DFT results

DFT (r2SCAN) gives ordered Ba0.5Ca0.5Ag2 in P6/mmm a quadrupole coupling size (Ca) of 1.39 MHz, a highest NQR line (Ca) of 0.297 MHz, a field gradient Vzz (Ag) of 6.11 ×10²¹ V/m² and a field gradient's asymmetry (Ag) of 0.00.
DFT (r2SCAN) predicts that TiAgTlF6 in P3 has a quadrupole coupling size (Ti) of 2.89 MHz and a highest NQR line (Ti) of 0.619 MHz.